Computed values

## WTi2 in I4/mmm
r2SCAN results
average Bader volume of Ti: 12.2 Å^3
average Bader volume of W: 25.5 Å^3

## La10Si8N3 in P-62m
r2SCAN results
remark: metallic, and in good metals electrons carry most of the heat
bulk-to-shear modulus ratio: 1.53
vl: 4.89 km s⁻¹
sound velocity vT (shear mode): 2.89 km s⁻¹
Debye-averaged speed of sound: 3.20 km s⁻¹
Debye temperature (ΘD): 330 K
minimum phonon thermal conductivity: 0.71 W m-1 K-1

## V3Ir2Pt in P4/mmm
r2SCAN results
shear modulus of elasticity: 131 GPa
Young's modulus E: 337 GPa
Poisson's coefficient ν: 0.29
theoretical density: 14.6 g cm⁻³
B: 266 GPa
universal anisotropy index A^U: 0.81

## PdCo4Hf5 in P4/mmm
r2SCAN results
dNN(Hf–Co): 2.74 angstrom
dNN(Hf–Pd): 2.87 angstrom

## LaSrAsSe in P21/m
r2SCAN results
atomic volume: 30.6 Å3/atom

## Co7Fe2Sc3 in R-3m
r2SCAN results
⟨q_Bader⟩(Sc): 1.53 e
⟨q_Bader⟩(Fe): -0.12 e
⟨q_Bader⟩(Co): -0.62 e

## Tl2GeO3 in Cc
r2SCAN results
ΔEf: -1.31 eV/atom

## RbBaUI6 in P-31c
r²SCAN+U results
U-site μ_spin magnitude (incl. SOC): 2.76 μ_B
total spin magnetization with SOC: 2.90 μB per formula unit

## Nb3B2 (100)/Ti3AlC (111) junction
r²SCAN+rVV10 results
work of separation (WoS): 4.49 J m⁻²
smallest cross-interface atomic separation: 1.56 angstrom
work function of Nb3B2 minus that of Ti3AlC: -1.52 eV

## Al3GaN4 in P3m1
PBEsol on HSE06 bands + SOC results
orientation-averaged electron mobility at 300 K: 902.9 cm2/V·s
basal-plane electron mobility at 300 K: 1013 cm2/V·s
μe,∥c (300 K): 682.5 cm2/V·s
μn (∥ stress, 300 K): 682.5 cm2/V·s
μn (⊥ stress, avg., 300 K): 1013 cm2/V·s
Tr(μh)/3 at T = 300 K: 25.24 cm2/V·s
lab value: Al0.75Ga0.25N (alloy, P63mc): electron mobility = 24 cm²/(V s) (film, 7.3e+18 carriers per cm³, n-type, Si-doped), electron mobility = 23.3 cm²/(V s) (film, 8.1e+18 carriers per cm³, n-type, Si-doped)

## La2SeS2 in Immm
r²SCAN+rVV10 results
B0: 51 GPa

## InAlP2 (001) covered by Ga
r2SCAN results
interface energy: 0.43 J m⁻²

## bixbyite In2O3, Ba-for-In substitution (Ba_In), position 8a, x/a = 0, y/b = 0, z/c = 0
HSE06 results
remark: further charges may be stable
ZPL (e⁻ capture at q = 0): 1.82 eV
relaxation energy for electron capture in charge state 0: 1.06 eV
⟨ħω⟩ (e⁻ capture, initial q = 0): 53 meV
lower-bound estimate of the Huang–Rhys parameter S for electron trapping in charge state 0: 20.0
classical electron capture barrier for charge state 0: 0.14 eV
photoluminescence peak energy for radiative recombination of a conduction-band electron with the defect in charge state 0: 0.76 eV

## NbLuSr2O6 double perovskite
r2SCAN results
dNN(Nb–O): 1.99 angstrom
dNN(Lu–O): 2.19 angstrom
dNN(Sr–O): 2.52 angstrom

## Cu2ZnGaS4 in I-42m
r2SCAN results
main component Vzz of the EFG tensor at Cu: 0.74 ×10²¹ V/m²
copper electric field gradient (EFG) asymmetry parameter: 0.00
Cu quadrupolar coupling constant CQ (absolute value): 3.95 MHz
highest NQR transition frequency for Cu: 1.97 MHz
main component Vzz of the EFG tensor at Zn: 0.61 ×10²¹ V/m²
zinc electric field gradient (EFG) asymmetry parameter: 0.00

## perovskite CoKF3 in Pm-3m
rVV10 results
calculated lowest direct bandgap: 0.81 eV